First-principles data

Q: What does hybrid DFT (HSE06) give for HfNbSi2O7 (C2)?
A: The unit-cell volume (22 atoms) is 260.5 Å³.

Task: estimate the PET-MAD-S 1.6 (machine-learned potential) result for Pb₆S₂TeSe₃ (C2, No. 5).
Answer: conventional cell volume (24 atoms) 709.6 Å³

Task: estimate the DFT (r2SCAN) result for GeB₆ (R-3m, No. 166).
Answer: conventional cell volume (hexagonal axes, 168 atoms) 1593 Å³

Q: What does DFT (r2SCAN) give for Cs₃Ta₃O₁₂B₂ (P31m, No. 157)?
A: The unit cell volume is 279.6 Å³ and the number of atoms in the cell is 20.

Q: What does DFT (r2SCAN) give for Zr₃HfMgY₂Li₂N₈ (P1, No. 1)?
A: The cell volume (Z = 1) is 225.6 Å³.

Q: What does hybrid DFT (HSE06) give for Ni₃Mo (R-3m, No. 166) (remark: doubtful: the cell isn't fully relaxed)?
A: The unit cell volume (hexagonal axes) is 147.9 Å³ and the number of formula units Z is 3.

Task: estimate the PET-MAD-S 1.6 (machine-learned potential) result for AuBa₂N (R3m, No. 160).
Answer: unit cell volume (hexagonal axes, Z = 3) 335.5 Å³ and volume per atom 27.96 Å³

Task: estimate the DFT (PBEsol) result for bcc cobalt.
Answer: unit-cell volume 21.20 Å³ and number of atoms in the cell 2